Q: What does PBEsol + spin-orbit coupling give for Pt5TlSi in P4/mmm?
A: The EPC constant λ is 0.37, the proportion of the total e-ph coupling strength λ carried by the three lowest-lying branches is 31 %, the superconducting critical temperature T_c is 0.11 K, the T_c (anisotropic) is 0.16 K, the Tc (McMillan) is 0.12 K and the superconducting transition temperature from the Allen–Dynes formula is 0.12 K.

Task: estimate the r²SCAN+U result for Cs3VOF5 in I4mm.
Answer: average Bader charge of Cs 0.92 e, average Bader charge of V 2.28 e, average Bader charge of O -1.02 e and average Bader charge of F -0.80 e

Task: estimate the DD-r²SCANH result for 10H-silicon carbide in P3m1 (biaxially strained by +0.5% in the (10-10) plane).
Answer: calculated minimum direct band gap 4.467 eV
When unstrained SiC (3C, F-43m) is measured, the smallest direct gap is 6.0 eV (298 K).

Task: estimate the r²SCAN result for LaInF6 in Fm-3m (remark: has imaginary modes).
Answer: maximum phonon frequency 590 1/cm

Task: estimate the r²SCAN with HSE06 band edges result for interstitial O in Ba5Ta4O15 in P-3m1 (in the growth that favours it most).
Answer: ΔE_f(q = +1) with the Fermi energy at the VBM 1.47 eV, ΔE_f(q = 0) with the Fermi energy at the VBM 2.62 eV and ΔE_f(q = -1) with the Fermi energy at the VBM 6.70 eV

Task: estimate the r²SCAN+rVV10 result for zirconium dibromide (ZrBr2) in R3m.
Answer: energy above the convex hull 0.0 meV/atom, atomization energy per atom 4.50 eV atom⁻¹ and calculated density 5.59 g/cm3
Measurements on ZrBr2 (phase not stated) find a density of 5 g/cm³.

Q: What does HSE06 give for BaS2F10 in C2/c?
A: The calculated lowest direct bandgap is 6.39 eV and the calculated E_g^SOC is 6.39 eV.

Q: What does r²SCAN+rVV10 give for NdHoCl3 in C2/m?
A: The VB1–VB2 splitting is 0.14 eV.